DFT results

DFT-r2SCAN run on BaSrZn2O2Se2 (space group P3m1) (remark: signs depend on the cell's orientation) finished: piezoelectric strain coefficient (d15) = -12.9 pC/N, piezoelectric strain coefficient (d22) = 0.8 pC/N, piezoelectric strain coefficient (d31) = -2.3 pC/N, piezoelectric strain coefficient (d33) = 2.8 pC/N